Simulation summary

compound	space group	system	theory	remark	result
PdSnS	Pca2₁	at 300 kelvin	r2SCAN meta-GGA	-	phonon frequency below which 50% of the heat is carried 48 cm⁻¹; phonon frequency below which 90% of the heat is carried 90 cm⁻¹
SrCaPt₂Zn	Imm2	-	r2SCAN meta-GGA	-	B_0 80 GPa
MgSb2Te4	C2/m	-	r2SCAN+rVV10	-	mean atomic volume 31.8 Å^3/atom
InGaZnO₄ (IGZO)	P2/m	Mg–F complex (Mg_Zn–Fᵢ), ordered arrangement of the alloy atoms	HSE06 hybrid DFT	Mg_Zn–F_i can rearrange into a lower defect; F_i can rearrange into a lower defect	E_b for Mg_Zn⁰ + Fᵢ²⁺ ⇌ (Mg_Zn-Fᵢ)²⁺ (positive means attraction) 0.28 eV; E_b for Mg_Zn⁰ + Fᵢ⁰ ⇌ (Mg_Zn-Fᵢ)⁰ (positive means attraction) 0.31 eV; E_b for Mg_Zn⁰ + Fᵢ⁻ ⇌ (Mg_Zn-Fᵢ)⁻ (positive means attraction) 0.32 eV
Zr4Ag4Al3Ga	Imm2	-	DFT (PBEsol)	doubtful: it relaxed to a cell whose proportions differ from the given one's by over 8%	electronic density of states near the Fermi level (within about 0.4 eV) 0.658 states/eV per atom; highest zone-center phonon frequency of the computed cell 319.6 cm⁻¹; mixing energy relative to ZrAgAl and ZrAgGa in the P6̄m2 structure -0.379 meV per atom
Pd₂ZrGa	Pmmn	-	r2SCAN meta-GGA	-	minimum Pd–Ga interatomic distance 2.69 Å; minimum Pd–Zr interatomic distance 2.78 Å
trigonal CaSb₂O₆ (112̄0)/tetragonal ScVO₄ (110)	-	-	r2SCAN+rVV10 with HSE06 band edges	-	valence band offset of CaSb₂O₆ with respect to ScVO₄ -0.36 eV; conduction band offset of CaSb₂O₆ with respect to ScVO₄ 0.31 eV
HoOsB₄	Pbam	-	r2SCAN meta-GGA	-	reflection dip wavelength λ_dip 700 nm; dip reflectance 37 %